DFT results

L12 Ag3In [Pm-3m] was studied in LDA, where its volume of the conventional unit cell equals 68.43 Å³ and its number of atoms in the cell equals 4.
Within PBEsol, Ir7Sc4Si6 [Im-3m] is found to have a volume of the conventional unit cell of 508.6 Å³ and a number of formula units Z of 2.
PtNi4Co3 [P4/mmm] was studied in LDA, where its volume of the conventional unit cell (8 atoms) equals 85.84 Å³.
Fe2Co4GaSi [R-3m] was studied in r2SCAN, where its volume of the conventional unit cell (hexagonal axes, Z = 3) equals 268.1 Å³ and its volume per atom equals 11.17 Å³.
Within r2SCAN, MgZnSe4C4N4 [P-1] is found to have a volume of the conventional unit cell of 289.1 Å³ and a number of formula units Z of 1.
Within r2SCAN, La2Ti4O11 [C2/c] is found to have a volume of the conventional unit cell (68 atoms) of 860.2 Å³ and a volume per atom of 12.65 Å³.
Within r2SCAN, Pt3Ca2O8 [C2/m] is found to have a volume of the conventional unit cell of 340.6 Å³ and a number of atoms in the cell of 26.
Within r²SCAN+rVV10, GaInSeS [R3m] is found to have a volume of the conventional unit cell (hexagonal axes) of 304.7 Å³, a number of formula units Z of 3 and a volume per atom of 25.39 Å³.
Within PBEsol, ScRh2NiB [P4/mmm] is found to have a volume of the conventional unit cell of 63.93 Å³, a number of formula units Z of 1 and a volume per atom of 12.79 Å³.
Within r2SCAN, MoAl4 [Cmmm] is found to have a volume of the conventional unit cell (Z = 2) of 175.0 Å³ and a volume per atom of 17.50 Å³.
Within PBEsol, Hg2Zn3S2Te3 [Cm] is found to have a volume of the conventional unit cell of 538.8 Å³, a number of formula units Z of 2 and a volume per atom of 26.94 Å³.
SnAg2 [Cmcm] was studied in LDA, where its volume of the conventional unit cell (12 atoms) equals 223.7 Å³ and its volume per atom equals 18.64 Å³.
Within r2SCAN, PbCdAgCuSe2Te2 [P1] is found to have a volume of the conventional unit cell (8 atoms) of 239.0 Å³.
RuIr [R-3m] was studied in PBEsol, where its volume of the conventional unit cell (hexagonal axes) equals 82.22 Å³, its number of atoms in the cell equals 6 and its volume per atom equals 13.70 Å³.
Within r2SCAN, W3VC2 [Pc] is found to have a volume of the conventional unit cell of 144.5 Å³ and a number of formula units Z of 2.
Within r2SCAN, ZrNi4Cu3O12 [Im-3] is found to have a volume of the conventional unit cell of 362.4 Å³ and a number of atoms in the cell of 40.
Within r2SCAN, AlB2-type HfB2 is found to have a volume of the conventional unit cell (Z = 1) of 29.58 Å³ and a volume per atom of 9.859 Å³.
Al3CoMg2 [P63/mmc] was studied in EAM (force field), where its volume of the conventional unit cell (12 atoms) equals 208.6 Å³ and its volume per atom equals 17.38 Å³.
Zn2Au3Nb [P4/mmm] was studied in BEEF-vdW, where its volume of the conventional unit cell equals 102.9 Å³ and its number of atoms in the cell equals 6.
Within mBEEF, SrAgSb [P63/mmc] is found to have a volume of the conventional unit cell of 172.8 Å³ and a number of atoms in the cell of 6.
Within PBEsol, Zn5Se3STe [Cm] is found to have a volume of the conventional unit cell of 454.0 Å³ and a number of formula units Z of 2.
BeCdSe2 [I-42d] was studied in HSE06, where its volume of the conventional unit cell (Z = 4) equals 354.4 Å³ and its volume per atom equals 22.15 Å³.
AuPtSe2 [P2/m] was studied in PBEsol, where its volume of the conventional unit cell equals 174.5 Å³ and its number of atoms in the cell equals 8.
Mg3PSb [P3m1] was studied in PET-MAD-S 1.6+D3(BJ) (machine-learned potential), where its volume of the conventional unit cell (Z = 1) equals 110.8 Å³.